Simulation summary

| formula | symmetry | case | theory | remark | γ_surf [J/m2] |
|---|---|---|---|---|---|
| MnP-type RhAs | - | (210) facet | GGA-PBEsol | - | 1.1 |
| CaFe2O4 | Pnma | (302) surface | r2SCAN+U+rVV10 | - | 1.6 |
| Pr4NS3Cl3 | P6_3mc | (11-20) facet, terminated by Cl (out of PrSCl), with PrS (out of PrSCl) and Pr2NSCl beneath | r²SCAN | - | 0.4 |
| Sr3Mg4In4 | Immm | (100) facet, Sr3Mg4In4-terminated, with Sr3Mg4In4 beneath | r²SCAN | - | 0.8 |
| Cs2CdGeTe4 | Fddd | (012) facet | r2SCAN+rVV10 | - | 0.2 |
| Fe2Co13 | C2/m | (40-1) surface | r²SCAN | - | 2.6 |
| η-carbide-type Ti4Ir2O | - | (100) facet, terminated by a half-occupied layer of Ti, with Ti beneath | r²SCAN | - | 2.4 |
| Ra2SiO4 | P-3m1 | (01-11) surface | r²SCAN | - | 0.5 |
| Be6C2O3 | R-3c | (11-20) facet | r²SCAN | perhaps lowered by a distortion | 0.0 |
| BaZr(BO3)2 | R-3c | (01-12) facet, O-terminated, with a half-occupied layer of Ba and B beneath | r²SCAN | - | 0.9 |
| TeO2 | P2_1/c | (100) facet | r2SCAN+D4 | - | 0.3 |
| TlIn3S5 | C2/m | (001) surface, ending in half a plane of In over S | r²SCAN | - | 0.4 |
| Cs3B6H12Se4Br | P6_3mc | (10-10) facet, terminated by a half-occupied layer of H2Br2, with 2 H beneath | r²SCAN | - | 0.2 |
| Ti5TaRu6 | Immm | (001) surface, 13.0 Å film | GGA-PBEsol | - | 2.8 |
| Ta2Be3Al | P63/mmc | (11-22) surface | r²SCAN | - | 2.8 |
| Cs2BeSnTe4 | Fddd | (001) facet | r2SCAN+rVV10 | - | 0.1 |
| Zr3SnO8 | P2 | (111) surface | GGA-PBEsol | - | 1.3 |
| ScZr7Ru | R3 | (10-11) facet | r²SCAN | - | 1.6 |
| SrVN2 | P21/c | (001) surface, ending in Sr over N | r²SCAN | - | 1.3 |
| Fe3Co4 | I4/mmm | (001) facet | r²SCAN | - | 2.8 |
| TlCu3Ti2S5 | P2_1/m | (010) facet | GGA-PBEsol | - | 0.3 |
| Y3Zn4Ga4 | Immm | (100) surface, ending in Y3Zn4Ga4 over Y3Zn4Ga4 | r²SCAN | - | 1.5 |
| Sr3Al2Ge2 | Immm | (010) surface, 7.2 Å film | r2SCAN+rVV10 | doubtful: it includes the strain energy of another functional's geometry | 1.0 |
| YPtPdIn | F-43m | (110) facet, 9.5 Å slab | PET-MAD-S 1.6 (machine-learned potential) | - | 1.0 |